First-principles data

r2SCAN+rVV10 gives a monoclinic CuAl (001)/cubic Cu₃Au (100) stack a work of separation of 3.28 J/m², a shortest distance across of 2.33 Å and a contact potential of -0.134 eV.

r2SCAN predicts that AlCr₂V₂ (R3̄m) has a field gradient Vzz (V) of 0.71 ×10²¹ V/m², a field gradient's asymmetry (V) of 0.00, a quadrupole coupling size (V) of 0.893 MHz, a highest NQR line (V) of 0.191 MHz, a field gradient Vzz (Cr) of 0.59 ×10²¹ V/m² and a field gradient's asymmetry (Cr) of 0.00.

HSE06 predicts that a vacancy on the titanium sublattice (VTi) in LiNbO3-type TiMgO₃ (remark: further charges may be stable) has a transition level above valence band (+4/+3) of 1.13 eV, a transition level below conduction band (+4/+3) of 3.98 eV, a transition level above valence band (+1/0) of 1.94 eV and a transition level below conduction band (+1/0) of 3.17 eV.

r2SCAN+U and HSE06 gives Ca5FeO6 (C2/m) a static dielectric constant of 16.1.

r2SCAN with HSE06 band edges predicts that a substitutional nickel impurity at the vanadium site (Ni_V) in V₂CaO₆ (C2/m) (at the chemical potential limit most favorable to the defect) has a formation energy with Fermi level at valence band top (charge +2) of 1.49 eV, a formation energy with Fermi level at valence band top (charge +1) of 2.21 eV, a formation energy with Fermi level at valence band top (charge 0) of 3.77 eV, a formation energy with Fermi level at valence band top (charge -1) of 6.59 eV and a formation energy with Fermi level at valence band top (charge -2) of 10.24 eV.

r2SCAN+U predicts that UCdNa₂Br₈ (P2/m) has a magnetic moment of 0.17 μB/atom.

r2SCAN gives a (101)-oriented surface of In₃La₅ (I4/mcm) (film thickness 5.5 Å) a density of states within about 0.2 eV of the Fermi level of 1.059 states/eV per atom.

r2SCAN gives E-type Ho₂Si₂O₇ (Pnma) (at T = 300 K) a frequency below which heat is carried (50%) of 51 cm-1 and a frequency below which heat is carried (90%) of 119 cm-1.

PBEsol predicts that SnZr₆Zn (P6̄m2) has a bulk modulus of 107 GPa.

r2SCAN predicts that ZnPb3S3Se (R3m) (on the lattice of SnPb3S3Se) has a lowest optical phonon at the zone centre (negative if imaginary) of -42.25 cm⁻¹.

PBEsol gives BiTiBa₂Se₆ (R3̄) (remark: doubtful: the average over energy may be far from the value at the Fermi level itself, and can even change the other way) a density of states within about 0.2 eV of the Fermi level of 0.570 states/eV per atom.

r2SCAN+rVV10 predicts that C8H5F6NO4S2 (Fdd2) has a field gradient Vzz (N) of -11.4 ×10²¹ V/m², a field gradient's asymmetry (N) of 0.24, a quadrupole coupling size (N) of 5.63 MHz, a highest NQR line (N) of 4.56 MHz, a field gradient Vzz (S) of 5.99 ×10²¹ V/m² and a field gradient's asymmetry (S) of 0.53.

r2SCAN gives InVSc₂C (P4/mmm) a quadrupole coupling size (V) of 16.9 MHz, a highest NQR line (V) of 3.62 MHz, a field gradient Vzz (In) of -4.03 ×10²¹ V/m², a field gradient's asymmetry (In) of 0.00, a quadrupole coupling size (In) of 75.1 MHz and a highest NQR line (In) of 12.5 MHz.

r2SCAN+U predicts that CoCdPbO₄ (Imma) has a quadrupole coupling size (Co) of 106 MHz and a highest NQR line (Co) of 21.6 MHz.

r2SCAN predicts that Rh₃V₂Mg (P4/mmm) has a plasma frequency of 4.13 eV, a rms Fermi velocity of 3.73 ×10⁵ m/s, a resistivity times mean free path of 11.7 ×10⁻¹⁶ Ω m², a lowest plasma frequency of 3.65 eV, a highest plasma frequency of 4.35 eV and a resistivity times mean free path along best axis of 10.4 ×10⁻¹⁶ Ω m².

r2SCAN gives HfBiSbO₆ (P3̄1c) a highest polar longitudinal frequency of 674 cm-1.

r2SCAN+U+rVV10 predicts that Cs2MoBr2Cl4 (I4/mmm) has a band centre from the valence band top (filled shells, Cl 3p) of -2.17 eV.

HSE06 gives Ga₂Cu₃CaSb₂O₁₂ (Pn3̄) an electronic permittivity of 4.24, a refractive index of 2.06, a birefringence of 0.000, a reflectance below the gap of 0.120 and an electronic polarisability of 25.7 Å³ per formula unit.

r2SCAN gives AlIn₃Zn₄Ba₂ (P4̄m2) a states at the Fermi level of 0.40 per eV per atom.

HSE06 + spin-orbit coupling predicts that n-type carriers in YBa₄SbO₈ (Cmmm) has a Seebeck coefficient at 300 K (doping 1e+18 per cm³) of -417 μV/K, a Seebeck coefficient at 300 K (doping 1e+19 per cm³) of -225 μV/K and a Seebeck coefficient at 300 K (doping 1e+20 per cm³) of -76 μV/K.

r2SCAN+rVV10 gives YKGe₂Cl₈ (P1̄) a distance to the next valence band of 0.04 eV.

r2SCAN predicts that Fe₃MnTe₄ (Cm) has a mean spins with what they induce (Mn) of 4.13 μB.

r2SCAN gives a (001)-oriented surface of AuTi (P4/mmm) (terminated by a half-occupied layer of Au over Ti) a tensile surface stress averaged over directions of 1.2 N/m.

r2SCAN predicts that PdCuTl₂F₆ (I4/mmm) has a hole mass (in the ab plane) of 4.0 m_e and a hole mass (along c) of 0.78 m_e.